CdPb$_3$S$_4$ (space group R$\bar{3}$m)
functional: DFT-LDA
cell volume V (hexagonal axes, Z = 3): 557.0 Å³

SbAsAg2Se4 (space group P2/m)
functional: r2SCAN+D3(BJ)
cell volume (8 atoms): 177.4 Å³
volume per atom: 22.17 Å³

OS$_5$W$_2$ (space group I4/mmm)
functional: r2SCAN meta-GGA
conventional cell volume (16 atoms): 367.1 Å³

Ir$_5$NiSi$_6$ (space group C2/m)
functional: MACE-MPA-0 (machine-learned potential)
unit cell volume (Z = 2): 328.3 Å³

Os$_2$W (space group P2$_1$/m)
functional: r2SCAN meta-GGA
unit cell volume (Z = 4): 175.7 Å³

copper zinc tin sulphide (Cu$_2$ZnSnS$_4$) (space group I$\bar{4}$)
functional: DFT-LDA
unit cell volume: 302.5 Å³
number of atoms in the cell: 16
volume per atom: 18.91 Å³

HfTi5Zr2O2 (space group I4/mmm)
functional: DFT (PBEsol)
volume of the conventional unit cell: 305.4 Å³
number of formula units Z: 2
volume per atom: 15.27 Å³

AlAu$_2$Ca (space group R$\bar{3}$m)
functional: r2SCAN meta-GGA
cell volume (hexagonal axes): 260.0 Å³
number of atoms in the cell: 12